Calculated properties

r2SCAN+rVV10 with HSE06 band edges run on Mg2Ge(110)/Sr2Si(100) heterostructure finished: valence offset (film less substrate) = -0.11 eV, conduction offset (film less substrate) = -0.48 eV